DFT results

| Compound | Space group | Theory | Result |
|---|---|---|---|
| PbMnZrO₅ | R3̄ | r2SCAN+U+rVV10 | volume of the conventional unit cell (hexagonal axes, 192 atoms) 2344 Å³ |
| GeBi | P-3m1 | r2SCAN+rVV10 | cell volume V 123.2 Å³; number of atoms in the cell 4; volume per atom 30.81 Å³ |
| TiCo₆Ge₃Si₃ | P3m1 | PET-OMat-S (machine-learned potential) | conventional cell volume (13 atoms) 160.7 Å³; volume per atom 12.36 Å³ |
| Y₂FeAuC | P4/mmm | DFT-r2SCAN | cell volume 92.75 Å³; number of atoms in the cell 5; volume per atom 18.55 Å³ |
| Sn₂TiS₂Se₄ | P3̄m1 | r2SCAN+rVV10 | unit cell volume 216.4 Å³; number of formula units Z 1 |
| Mg₂PbSeS₂ | C2/m | DFT-HSE06 | unit cell volume (Z = 4) 512.9 Å³ |
| Nb₂S₅ | C2/c | DFT-PBEsol | unit cell volume 571.1 Å³; number of atoms in the cell 28 |
| Hf2Zr4S3 | P-1 | DFT-r2SCAN | unit cell volume (9 atoms) 179.8 Å³ |
| RbNa₂BN₂ | I4/mmm | WC | unit cell volume 188.3 Å³; number of formula units Z 2 |
| Hg₄Zn₄S₇Se | P3m1 | Stillinger-Weber (force field) | unit cell volume (16 atoms) 364.5 Å³ |
| AsGa₂AlN₄ | P4̄2m | PET-OMat-S (machine-learned potential) | unit-cell volume 99.69 Å³; number of formula units Z 1; volume per atom 12.46 Å³ |
| In₃Na₅O₄ | Cmmm | MACE-MPA-0 (machine-learned potential) | unit-cell volume (24 atoms) 419.5 Å³ |
| HgZn₂Al₂ | Immm | r2SCAN+rVV10 | unit cell volume 166.1 Å³; number of formula units Z 2; volume per atom 16.61 Å³ |
| MgCuAl | Cmcm | DFT-r2SCAN | unit cell volume (12 atoms) 194.9 Å³; volume per atom 16.24 Å³ |
| Cs₂NiCl₅ | P4/mmm | r2SCANh | cell volume (8 atoms) 260.2 Å³; volume per atom 32.52 Å³ |
| PbAgBi | P6₃mc | PET-OMAD-S (machine-learned potential) | unit-cell volume 163.1 Å³; number of formula units Z 2 |
| MnGa₂S₂Se₂ | P1 | DFT-PBEsol | unit cell volume 157.9 Å³; number of formula units Z 1 |
| Cu₁₆Fe₈IrSi₇Se₃₂ | C2 | DFT-r2SCAN | unit cell volume 2693 Å³; number of atoms in the cell 128 |
| TiSn3O8 | I-42m | DFT-PBE | unit-cell volume (24 atoms) 275.4 Å³; volume per atom 11.48 Å³ |
| RbHI₂ | I4/mcm | MACE-MPA-0 (machine-learned potential) | unit-cell volume 632.9 Å³; number of formula units Z 4 |
| AgCd2AlS4 | C2 | SevenNet-0 (machine-learned potential) | cell volume (Z = 2) 383.1 Å³ |
| Mg₆S₄SeTe | P3m1 | DFT-PBEsol | volume of the conventional unit cell 296.6 Å³; number of formula units Z 1; volume per atom 24.72 Å³ |
| BaSr₃Po₄ | Pm3̄m | DFT-PBEsol | unit cell volume 321.5 Å³; number of formula units Z 1 |
| Mg₃Zn₂In | Cmmm | DFT-r2SCAN | volume of the unit cell 231.0 Å³; number of atoms in the cell 12; volume per atom 19.25 Å³ |